Calculated properties

Ir3Pt (space group Pmmn) by DFT-PBEsol => volume of the unit cell (8 atoms) 114.2 Å³